r²SCAN+D3(BJ) predicts that Ti₃VC₃N (space group R3m, rhombohedral) has a conventional cell volume (hexagonal axes) of 228.4 Å³ and a number of atoms in the cell of 24.

GGA-PBE predicts that Al₂AsSb (space group R3m, rhombohedral) has a conventional cell volume (hexagonal axes) of 321.9 Å³ and a number of formula units Z of 3.

r²SCAN predicts that Mg₃Rh₂Cd₃ (space group P6̄2m, hexagonal) has a conventional cell volume of 145.1 Å³, a number of formula units Z of 1 and a volume per atom of 18.14 Å³.

PET-OMAD-S (machine-learned potential) predicts that NaBiS₂ (space group R3̄m, rhombohedral) has a conventional cell volume (hexagonal axes, 12 atoms) of 281.9 Å³.

HSE gives BaSiSe₃ (space group C2/m, monoclinic) a conventional cell volume of 586.9 Å³ and a number of atoms in the cell of 20.

MEAM (force field) gives MnFe₅CoNi (space group Immm, orthorhombic) a conventional cell volume of 187.2 Å³, a number of atoms in the cell of 16 and a volume per atom of 11.70 Å³.

r²SCAN+rVV10 predicts that CaAl₂Te₄ (space group I422, tetragonal) has a conventional cell volume (Z = 2) of 440.3 Å³.

HSE gives TiTa₃Nb₂N₆ (space group R32, rhombohedral) a conventional cell volume (hexagonal axes, Z = 3) of 370.4 Å³.

GGA-PBEsol gives CoCu₂Pd₆ (space group Immm, orthorhombic) a conventional cell volume (Z = 2) of 244.2 Å³.

GGA-PBE predicts that Hf3TaC4 (space group R-3m) has a conventional cell volume (hexagonal axes, 24 atoms) of 292.1 Å³ and a volume per atom of 12.17 Å³.

HSE gives Mo2SnP (space group Pmn21) a conventional cell volume of 132.7 Å³, a number of atoms in the cell of 8 and a volume per atom of 16.59 Å³.

r²SCAN+rVV10 gives AgCaScTe₃ (space group Cmcm, orthorhombic) a conventional cell volume (24 atoms) of 660.0 Å³.